{"formula": "ScLiSe2", "sg": "R3m", "xc": "optB88-vdW", "min. optical phonon freq. at Γ (imag. as negative) [cm-1]": 93.93}
{"formula": "Ca2In3GaTe8 (calcium indium gallium telluride)", "sg": "Pm, No. 6", "xc": "r2SCAN meta-GGA", "min. optical phonon freq. at Γ (imag. as negative) [cm-1]": 24.03}
{"formula": "In2SnGeAs2", "sg": "P1, No. 1", "xc": "MACE-MPA-0 (machine-learned potential)", "min. optical phonon freq. at Γ (imag. as negative) [cm-1]": 32.82}
{"formula": "magnesium telluride", "sg": "R-3m, No. 166", "case": "+1% biaxial strain in the (0001) plane", "xc": "r2SCAN+D3(BJ)", "min. optical phonon freq. at Γ (imag. as negative) [cm-1]": 62.82}
{"formula": "NaLiBe2Sb2 (sodium lithium beryllium antimonide)", "sg": "P-3m1, No. 164", "case": "+1.2% uniaxial strain along [11-20]", "xc": "HSE06 hybrid DFT", "min. optical phonon freq. at Γ (imag. as negative) [cm-1]": 55.17}
{"formula": "La2PdPtIn2N2", "sg": "P21/m, No. 11", "xc": "PET-OMat-S (machine-learned potential)", "min. optical phonon freq. at Γ (imag. as negative) [cm-1]": 25.83}
{"formula": "YSc3InN5 (yttrium scandium indium nitride)", "sg": "Imm2, No. 44", "xc": "r2SCAN meta-GGA", "min. optical phonon freq. at Γ (imag. as negative) [cm-1]": 104.2, "average κL at 300 K [W m-1 K-1]": 9.107, "isotropic average of the lattice thermal conductivity tensor at 300 K in the absence of isotopic disorder [W m-1 K-1]": 9.110}
{"formula": "ordered MgP0.5As1.5", "sg": "Cmc21, No. 36", "xc": "N12", "min. optical phonon freq. at Γ (imag. as negative) [cm-1]": 41.05}
{"formula": "In2Al3Sb4As", "sg": "R3m", "xc": "GGA-PBEsol", "min. optical phonon freq. at Γ (imag. as negative) [cm-1]": 28.11}
{"formula": "FeTaF6 (iron tantalum fluoride)", "sg": "Fm-3m, No. 225", "xc": "r2SCAN meta-GGA", "remark": "doubtful: the run may have ended in a false, metastable or unconverged electronic or spin state", "min. optical phonon freq. at Γ (imag. as negative) [cm-1]": -726.2}
{"formula": "BaBi2O4 (barium bismuth oxide)", "sg": "C2/m, No. 12", "case": "+2.4% biaxial strain in the (100) plane, other dimensions held", "xc": "rVV10", "min. optical phonon freq. at Γ (imag. as negative) [cm-1]": 38.06}
{"formula": "Ca2RhCuGa", "sg": "Imm2", "case": "at 1 GPa", "xc": "r2SCAN meta-GGA", "min. optical phonon freq. at Γ (imag. as negative) [cm-1]": 104.6}